crystal	symmetry	method	remark	total magnetic moment [μB per formula unit]
NiVSbO6	Cc	GGA-PBEsol	not the ground state	2.00
Fe5Sb4	Imm2	HSE	-	13.46
Sc2Ru5B4	Pbam	r²SCAN	-	0.00
Mn3Re3Cd2Ge4	Cmmm	HISS	another spin order may be lower	11.34
Co2AlCu	P4mm	HSE	another spin order may be lower	3.50
B2 NpTe	-	MS1	-	4.95
Bi2CuMnO6	P1	r²SCAN	-	2.0
α-KNO3	Pnma	r²SCAN+rVV10	-	0.00
CoSi2	Cmce	r²SCAN	-	0.00
Fe2IrB2	P4/mbm	r²SCAN	-	0.00
CaBiBr2	P-3m1	rev-vdW-DF2	-	0.00
Hf4Sb2H	I4/mmm	r²SCAN	-	0.00
Nb2Cd	Fmmm	r²SCAN+rVV10	-	0.00
LiTi3O6	Cm	r²SCAN+U	-	0.00
LaMg2TaN4	I-42m	r²SCAN	-	0.00
Mg2InPSe2	Imm2	r²SCAN+rVV10	-	0.00
BaMn2Sn2	I4/mmm	r²SCAN-L	-	0.00
SrFe2Sb2	P-3m1	LDA	another spin order may be lower	4.22
ZrNbTe	P4/nmm	r²SCAN+rVV10	-	0.00
antiperovskite Co3MgC	-	LDA	other calculations of this phase find no net moment	0.85
Bi2MgTiO6	P21/c	HSE	-	0.00
WMo2N3	C2/m	r²SCAN	-	0.00
Sc3AlO	Pm-3m	r²SCAN+rVV10	-	0.00
MgHfPt2	Fm-3m	r²SCAN	-	0.00